Simulation summary

| formula | symmetry | method | result |
|---|---|---|---|
| AuI (aurous iodide) | P42/ncm, no. 138 | PBE+D3(BJ) | volume of the conventional unit cell (Z = 4) 251.2 Å³; volume per atom 31.40 Å³ |
| B3 aluminium arsenide | - | rVV10 | cell volume 191.3 Å³; number of atoms in the cell 8 |
| OsI2F2 | Cmmm, no. 65 | r2SCAN+rVV10 | unit cell volume (10 atoms) 233.4 Å³ |
| Zr4Nb4Sn3Ge | Amm2, no. 38 | DFT-r2SCAN | unit-cell volume 495.1 Å³; number of formula units Z 2 |